{"compound": "MgSiP2", "space_group": "Pna21, orthorhombic", "method": "LDA", "volume of the conventional unit cell [Å³]": 327.8, "number of formula units Z": 4}
{"compound": "LuNiC2", "space_group": "Amm2, orthorhombic", "method": "PBEsol", "unit cell volume [Å³]": 89.77, "number of atoms in the cell": 8}
{"compound": "CaPdAs2O6", "space_group": "R3, rhombohedral", "method": "r²SCAN", "cell volume (hexagonal axes) [Å³]": 458.2, "number of formula units Z": 3, "volume per atom [Å³]": 15.27}
{"compound": "C10H14F3NO3S", "space_group": "P21, monoclinic", "method": "r2SCAN+rVV10", "unit cell volume (Z = 2) [Å³]": 608.0, "volume per atom [Å³]": 9.500}
{"compound": "NaLiNb2Se6", "space_group": "R32, rhombohedral", "method": "PET-MAD-S 1.6 (machine-learned potential)", "cell volume (hexagonal axes, 30 atoms) [Å³]": 703.2, "volume per atom [Å³]": 23.44}
{"compound": "Ca8Ge7AsO24", "space_group": "P-1, triclinic", "method": "PBEsol", "cell volume V (40 atoms) [Å³]": 421.6, "volume per atom [Å³]": 10.54}
{"compound": "Mn2CuCoSe4", "space_group": "P-42m, tetragonal", "method": "r²SCAN", "remark": "doubtful: it relaxed to a cell whose proportions differ from the given one's by over 8%", "volume of the unit cell (8 atoms) [Å³]": 192.7}
{"compound": "Sr2SnIrO6", "space_group": "C2/m", "method": "HSE06", "volume of the unit cell [Å³]": 254.3, "number of atoms in the cell": 20}
{"compound": "GeBiSbTe4", "space_group": "R3m", "method": "rev-vdW-DF2", "volume of the unit cell (hexagonal axes, 21 atoms) [Å³]": 668.5}
{"compound": "CsLaTh2O6", "space_group": "P63/mmc, hexagonal", "method": "HSE06", "cell volume V [Å³]": 349.2, "number of atoms in the cell": 20}
{"compound": "KLi2Sb", "space_group": "Pmmn, orthorhombic", "method": "PBEsol", "volume of the unit cell [Å³]": 214.7, "number of atoms in the cell": 8, "volume per atom [Å³]": 26.84}
{"compound": "CdZnO2", "space_group": "P3m1, trigonal", "method": "revPBE+D3", "unit-cell volume [Å³]": 58.87, "number of formula units Z": 1, "volume per atom [Å³]": 14.72}
{"compound": "rocksalt BN", "method": "AM05", "conventional cell volume [Å³]": 42.06, "number of atoms in the cell": 8, "volume per atom [Å³]": 5.258}
{"compound": "HfRu2FeC", "space_group": "C2/m, monoclinic", "method": "PBEsol", "cell volume V [Å³]": 124.0, "number of formula units Z": 2}
{"compound": "Fr2KYI6", "space_group": "Fm-3m", "method": "PBEsol", "cell volume V [Å³]": 1959, "number of formula units Z": 4}
{"compound": "SnZnO2", "space_group": "P4/nmm, tetragonal", "method": "LDA", "cell volume (Z = 2) [Å³]": 126.3}
{"compound": "Sr3NiO5", "space_group": "P-1, triclinic", "method": "r2SCAN+U", "cell volume V [Å³]": 513.0, "number of atoms in the cell": 36}
{"compound": "TiMo2", "space_group": "Cmcm, orthorhombic", "method": "PET-OMAD-S (machine-learned potential)", "unit cell volume [Å³]": 183.9, "number of formula units Z": 4}
{"compound": "CaB4S7", "space_group": "Pmn21, orthorhombic", "method": "r²SCAN", "conventional cell volume [Å³]": 379.4, "number of formula units Z": 2, "volume per atom [Å³]": 15.81}
{"compound": "NaLa2TlSe3S", "space_group": "Pm, monoclinic", "method": "PBEsol", "volume of the conventional unit cell [Å³]": 231.3, "number of formula units Z": 1}
{"compound": "C7H6O4S", "space_group": "P21/c, monoclinic", "method": "r2SCAN+rVV10", "cell volume [Å³]": 730.1, "number of atoms in the cell": 72}
{"compound": "Mg2ZnCd3Se3Te3", "space_group": "Cm, monoclinic", "method": "PBEsol", "volume of the conventional unit cell (24 atoms) [Å³]": 706.9}
{"compound": "MnFe2Ni3", "space_group": "P4/mmm, tetragonal", "method": "MACE-MPA-0 (machine-learned potential)", "unit cell volume (Z = 1) [Å³]": 69.02}
{"compound": "Ti5Co3", "space_group": "P4/mmm", "method": "PBEsol", "cell volume V [Å³]": 107.4, "number of atoms in the cell": 8}